According to HSE06, F on O's site next to N on O's site in anatase TiO2 (I41/amd) (remark: F_O–N_O(+6) has rearranged away from the named sites; F_O–N_O(+6) may not be converged) has an ε(6+/0) − E_v of 2.07 eV and an E_c − ε(6+/0) of 1.58 eV.